Simulation summary

Ni4Rh3 (space group C2/m, #12); DFT (r2SCAN); unit-cell parameter a 7.966 angstrom; b-axis lattice constant 3.657 angstrom; length of lattice vector c 5.830 angstrom; calculated density 10.78 g cm⁻³; mean nearest-neighbour distance 2.523 angstrom; ∠(a, c) of the conventional cell 99.74 deg
DyCuSn (space group P63/mmc); DFT (r2SCAN); lightness in the CIE L*a*b* color space 74; a* value 6; color parameter b* 15; chroma C* 17
InPd2 (space group Pnma, #62); DFT (r2SCAN); intraband plasma frequency 5.16 eV; RMS Fermi velocity 6.44 ×10⁵ m/s; resistivity–mean free path product (ρλ) 13.3 ×10⁻¹⁶ Ω m²; ħω_p,min 3.58 eV; largest principal plasma frequency 6.31 eV; resistivity × MFP along the best axis 10.4 ×10⁻¹⁶ Ω m²
LaMoN3 (space group R3c, #161), (11-20) surface, half a plane of N termination above half a plane of N and N, from the bulk band edges; DFT (r2SCAN); E_vac − E_VBM 5.34 eV
C10H18N4O6 (space group P-1, #2); r²SCAN+rVV10; effective mass of holes in the a direction 5.2 m_e
LuO4Pa (space group P4/mmm, #123); G0W0 from r²SCAN; offset of the lowest direct bandgap above the fundamental bandgap in one-shot GW before excitonic corrections 0.22 eV
BaCuO4 (space group P-1, #2); DFT (r2SCAN); lowest optical phonon frequency at Γ (imaginary shown as negative) 81.10 cm^-1
Al3Ba3N5 (space group P-1, #2); DD-RSH-CAM with spin-orbit coupling; theoretical band gap Eg 3.27 eV
TlClO3 (space group R3m); DFT (r2SCAN) (remark: signs depend on the cell's orientation); r51 (electronic contribution) 0.71 pm/V; r13 (electronic contribution) 0.61 pm/V; r22 (electronic contribution) -0.64 pm/V; r33 (electronic contribution) -1.49 pm/V
C18H21N (space group P-1, #2); r²SCAN+rVV10 shifted to the HSE06 gap; index of refraction at 17° to the a-axis for a wavelength of 589 nm 1.66; refractive index for 589 nm light polarised parallel to the c-axis 1.76; index of refraction at 32° to the b-axis for a wavelength of 589 nm 1.79
Ga8Mo3 (space group C2/m, #12); DFT (r2SCAN); interband contribution to ε2 at 0.5 eV 8.9; interband contribution to ε2 at 0.75 eV 9.0; interband contribution to ε2 at 1 eV 10; interband contribution to ε2 at 1.25 eV 12; interband contribution to ε2 at 1.5 eV 14; interband contribution to ε2 at 2 eV 19
O8TiV3 (space group P1, #1); r²SCAN+U; elastic constant C11 248 GPa; elastic constant C12 114 GPa; elastic constant C13 122 GPa; elastic constant C22 279 GPa; elastic constant C23 131 GPa; elastic constant C33 286 GPa
Cu2In2La (space group P4/nmm, #129), (111) surface; r²SCAN+rVV10; specific surface energy 1.25 J/m^2
Co3Ru (space group P-6m2, #187); r²SCAN+rVV10; net spin moment 1.29 μB/atom
Ba4KOSb3 (space group I4/mcm, #140); r²SCAN+rVV10; constant-volume specific heat (Cv, 298 K) 0.224 J/g·K
Pd8Sn2Ti (space group C2/m, #12); DFT (r2SCAN); average QTAIM charge of Ti 1.59 e; average QTAIM charge of Pd -0.40 e; average QTAIM charge of Sn 0.79 e